{"compound": "MgS", "space_group": "R3m", "system": "interstitial S, in the growth that favours it most", "method": "r2SCAN with HSE06 band edges", "ΔEf(q = +4) with the Fermi energy at the VBM [eV]": 1.06, "ΔEf(q = +3) with the Fermi energy at the VBM [eV]": 0.60, "ΔEf(q = +2) with the Fermi energy at the VBM [eV]": 0.12, "ΔEf(q = +1) with the Fermi energy at the VBM [eV]": 0.58, "ΔEf(q = 0) with the Fermi energy at the VBM [eV]": 1.46, "ΔEf(q = -1) with the Fermi energy at the VBM [eV]": 5.16}
{"compound": "monoclinic Sr4Cu2O7", "space_group": "P21/c", "system": "O-site F, site 4e at 0.31 0.73 0.19, in equilibrium with the phases into which the crystal would decompose", "method": "r2SCAN with HSE06 band edges", "remark": "further charges may be stable", "ΔEf(q = +1) with the Fermi energy at the VBM [eV]": -0.59, "ΔEf(q = 0) with the Fermi energy at the VBM [eV]": 0.68, "ΔEf(q = -1) with the Fermi energy at the VBM [eV]": 3.45}
{"compound": "monoclinic Bi10O12(SeO4)3", "space_group": "C2", "system": "Bi-site Pb, site 4c at 0.24 0.5 0.82, in equilibrium with the phases into which the crystal would decompose", "method": "r2SCAN with HSE06 band edges", "remark": "further charges may be stable", "ΔEf(q = -1) with the Fermi energy at the VBM [eV]": 1.98}
{"compound": "monoclinic Sr2VN3", "space_group": "C2/c", "system": "N-site S, site 8f at 0.22 0.34 0.37, in the growth that favours it most", "method": "r2SCAN with HSE06 band edges", "remark": "further charges may be stable", "ΔEf(q = 0) with the Fermi energy at the VBM [eV]": 2.05}
{"compound": "orthorhombic Bi2Se2S", "space_group": "Pnma", "system": "native Se interstitial, in the growth that favours it most", "method": "r2SCAN+rVV10 with HSE06 band edges", "ΔEf(q = +2) with the Fermi energy at the VBM [eV]": -0.03, "ΔEf(q = +1) with the Fermi energy at the VBM [eV]": 0.81, "ΔEf(q = 0) with the Fermi energy at the VBM [eV]": 1.26, "ΔEf(q = -1) with the Fermi energy at the VBM [eV]": 3.09, "ΔEf(q = -2) with the Fermi energy at the VBM [eV]": 4.12}
{"compound": "SrGa2O4", "space_group": "P21/c", "system": "N on O's site, site 4e at 0.15 0.24 0.08, in the growth that favours it most", "method": "r2SCAN with HSE06 band edges", "ΔEf(q = +3) with the Fermi energy at the VBM [eV]": -0.76, "ΔEf(q = 0) with the Fermi energy at the VBM [eV]": 2.29, "ΔEf(q = -1) with the Fermi energy at the VBM [eV]": 5.28}
{"compound": "MgSn2O5", "space_group": "Cmcm", "system": "Al on Mg's site, in the growth that favours it most", "method": "r2SCAN with HSE06 band edges", "ΔEf(q = +1) with the Fermi energy at the VBM [eV]": -2.36, "ΔEf(q = 0) with the Fermi energy at the VBM [eV]": 1.19}
{"compound": "orthorhombic Sm(SeO3)Cl", "space_group": "Pnma", "system": "O-site C, site 4c at 0.25 0.25 0.81, in equilibrium with the phases into which the crystal would decompose", "method": "r2SCAN with HSE06 band edges", "remark": "further charges may be stable", "ΔEf(q = +1) with the Fermi energy at the VBM [eV]": 2.60, "ΔEf(q = 0) with the Fermi energy at the VBM [eV]": 5.66}
{"compound": "orthorhombic CsSbF4", "space_group": "Pbam", "system": "Sb-site Te, site 4g at 0.03 0.37 0, in the growth that favours it most", "method": "r2SCAN with HSE06 band edges", "remark": "further charges may be stable", "ΔEf(q = +1) with the Fermi energy at the VBM [eV]": -1.89, "ΔEf(q = 0) with the Fermi energy at the VBM [eV]": 1.90, "ΔEf(q = -1) with the Fermi energy at the VBM [eV]": 4.46}
{"compound": "C28H20Br2HgN8O2", "space_group": "P-1", "system": "H vacancy, site 2i at 0.21 0.16 0.21, in equilibrium with the phases into which the crystal would decompose", "method": "r2SCAN+rVV10 with HSE06 band edges", "ΔEf(q = +1) with the Fermi energy at the VBM [eV]": 0.95, "ΔEf(q = 0) with the Fermi energy at the VBM [eV]": 2.13, "ΔEf(q = -1) with the Fermi energy at the VBM [eV]": 4.25}
{"compound": "monoclinic Mg2Cd2Te3Se", "space_group": "C2", "system": "Mg-site Al, in the growth that favours it most", "method": "r2SCAN+rVV10 with HSE06 band edges", "ΔEf(q = +1) with the Fermi energy at the VBM [eV]": -1.30, "ΔEf(q = 0) with the Fermi energy at the VBM [eV]": 0.99, "ΔEf(q = -1) with the Fermi energy at the VBM [eV]": 3.77}
{"compound": "β-TeO3", "system": "O-site C, in equilibrium with the phases into which the crystal would decompose", "method": "r2SCAN with HSE06 band edges", "remark": "further charges may be stable", "ΔEf(q = -2) with the Fermi energy at the VBM [eV]": 13.68}
{"compound": "rhombohedral ScIn(BO3)2", "space_group": "R-3", "system": "B-site Si, in the growth that favours it most", "method": "r2SCAN with HSE06 band edges", "ΔEf(q = +1) with the Fermi energy at the VBM [eV]": -1.21, "ΔEf(q = -1) with the Fermi energy at the VBM [eV]": 8.04}
{"compound": "spurrite Ca5Si2O8(CO3)", "system": "H interstitial, in the growth that favours it most", "method": "r2SCAN with HSE06 band edges", "remark": "further charges may be stable", "ΔEf(q = +1) with the Fermi energy at the VBM [eV]": -1.96, "ΔEf(q = -1) with the Fermi energy at the VBM [eV]": 6.15}
{"compound": "trigonal BaCu2GeSe4", "space_group": "P3121", "system": "Cu-site Nd, in the growth that favours it most", "method": "r2SCAN+rVV10 with HSE06 band edges", "remark": "further charges may be stable", "ΔEf(q = +2) with the Fermi energy at the VBM [eV]": 1.20, "ΔEf(q = +1) with the Fermi energy at the VBM [eV]": 2.10, "ΔEf(q = 0) with the Fermi energy at the VBM [eV]": 2.95, "ΔEf(q = -1) with the Fermi energy at the VBM [eV]": 4.78, "ΔEf(q = -2) with the Fermi energy at the VBM [eV]": 6.01}
{"compound": "orthorhombic Hg2GeO4", "space_group": "Fddd", "system": "O-site Cl, in equilibrium with the phases into which the crystal would decompose", "method": "r2SCAN+rVV10 with HSE06 band edges", "ΔEf(q = 0) with the Fermi energy at the VBM [eV]": 2.25}